crystal & symmetry & case & functional & remark & result \\
\hline
ZrRh6Ga5 & Cmmm & - & r²SCAN & - & states at the Fermi level per eV per atom of its element (Zr 4d) 0.25; states at the Fermi level per eV per atom of its element (Rh 4d) 0.32; states at the Fermi level per eV per atom of its element (Ga 4s) 0.031; states at the Fermi level per eV per atom of its element (Ga 4p) 0.14 \\
orthorhombic CNY4 & Imma & - & r2SCAN with the coupling to phonons & - & Sommerfeld coefficient γ in r2SCAN, with any correction for spin-orbit coupling 10.69 mJ/(mol K²) \\
Mg2Rh3Bi & P-3m1 & - & r²SCAN & - & formation energy -0.43 eV per atom \\
tetragonal CuLa5 & P4/mmm & - & r²SCAN & - & interband ε2 (3 eV) 8.8; interband ε2 (5 eV) 3.9 \\
Nb6InSn & Pm-3 & -2% uniaxial strain along [001] & PBEsol & doubtful & energy relative to the unstrained cell 4.316 meV/atom \\
orthorhombic AlAs2Ga4Sb3 & Imm2 & - & r²SCAN & - & density 5.158 g/cm³; mean distance to the nearest neighbour 2.531 Å; lattice constant a 4.220 Å; lattice constant b 21.12 Å; lattice constant c 5.931 Å; mean distance from the Sb site to its 4 nearest neighbours 2.640 Å \\
rhombohedral CSe3Ta3 & R-3 & - & r2SCAN+rVV10 & - & plasma frequency 1.61 eV; rms Fermi velocity 2.16 ×10⁵ m/s; resistivity times mean free path 45.8 ×10⁻¹⁶ Ω m²; lowest plasma frequency 1.40 eV; highest plasma frequency 1.70 eV; resistivity times mean free path along best axis 41.9 ×10⁻¹⁶ Ω m² \\
film of perovskite Ti3AlC(100) on rhombohedral LaCuO2(01-12) & - & - & r2SCAN+rVV10 & - & shortest distance across 1.81 Å; interface dipole 1.44 eV \\
V3Pd on InGaP2(001) & - & - & r2SCAN with HSE06 band edges & this method failed its lab check & electron barrier 0.71 eV; hole barrier 1.03 eV \\
monoclinic CsF6Pb2Rb & Pm & - & PBEsol & doubtful & mean electron effective mass 1.01 electron masses \\
TlLi2BiCl6 & R-3 & at 1 GPa & GLLB-SC & - & hole mass (harmonic mean over directions) 0.823 m_e \\
rhombohedral BNiO3 & R-3c & - & r2SCAN+U & - & unscreened plasma energy of free electrons 2.19 eV; sunlight absorbed by an opaque piece 65 %; daylight through a 10 nm film 71 %; width of hyperbolic range 0.00 eV; mean interband ε2 from 800 to 2500 nm 12 \\
amorphous Te38Se35Ge21Sn6 & - & - & r2SCAN+rVV10 & a learned potential made the glass; this method failed its lab check; its conductivities tend to be low & Allen-Feldman thermal conductivity (100 K) 0.119 W/(m K); Allen-Feldman thermal conductivity (150 K) 0.124 W/(m K); Allen-Feldman thermal conductivity (200 K) 0.126 W/(m K); Allen-Feldman thermal conductivity (250 K) 0.127 W/(m K); Allen-Feldman thermal conductivity (400 K) 0.128 W/(m K); Allen-Feldman thermal conductivity (500 K) 0.128 W/(m K) \\
monoclinic ClGa & C2/m & applied [100]–[010] shear of +2.4% & HSE06+D3 & - & calculated smallest direct gap 1.466 eV; energy relative to the unstrained cell 0.751 meV/atom; shear stress 0.348 GPa \\
rhombohedral Pd2Sr2Zn15 & R-3m & - & r²SCAN & - & bulk modulus 78 GPa \\
tetragonal CdPbS4Tl2 & P4/nbm & - & revPBE0 & doubtful: it includes the strain energy of another functional's geometry & energy relative to the I-42m order 4.511 meV/atom \\